Calculated properties

| formula | space group | case | theory | lattice thermal conductivity along the a axis within a single 100 nm grain [W/mK] | intragrain lattice thermal conductivity along b for a grain size of 100 nm [W/mK] | intragrain lattice thermal conductivity along c for a grain size of 100 nm [W/mK] |
|---|---|---|---|---|---|---|
| BaSrSi | Pnma | at T = 300 K | r²SCAN | 0.87 | 1.1 | 0.96 |
| rhombohedral perovskite lanthanum chromite | - | at T = 300 K | r²SCAN+U | 3.0 | 3.0 | 4.2 |
| BaY$_{2}$Se$_{4}$ | Pnma | at T = 300 K | r²SCAN+rVV10 | 1.4 | 3.1 | 1.4 |
| Cu$_{6}$TaVS$_{8}$ | P$\bar{4}$m2 | at T = 300 K | r²SCAN | 2.4 | 2.4 | 2.6 |